Simulation summary

At the DFT (r2SCAN) level, LaAl4 in I4/mmm shows a density ρ of 3.86 g/cm3, a formation energy ΔE_cp relative to the most competing phases of 5 meV per atom, a cohesion energy of 4.04 eV per atom and a density of states at the Fermi level of 0.50 per eV per atom. Experiment gives it a density of 4.08 g/cm³ (tetragonal, X-ray density). According to DFT (r2SCAN), Ga4N2PSb in Cm has a lowest optical-branch frequency at the BZ center (negative for an imaginary mode) of 73.60 cm⁻¹. At the r²SCAN+rVV10 level, melt-quenched amorphous HZO (Hf:Zr = 88:12) (remark: a learned potential made the glass) shows a density ρ of 9.065 g/cm3, a Young's modulus E of 150.869 GPa, a mean coordination of the cations of 6.455, an average bond distance of 2.112 Å and a formation energy E_f of -3.721 eV per atom. According to r²SCAN and HSE06, NaNpO2(CO3) in Pmn21 has an elastic modulus c44 of 12.7 GPa, an elastic modulus c55 of 5.8 GPa and an elastic modulus c66 of 43.3 GPa.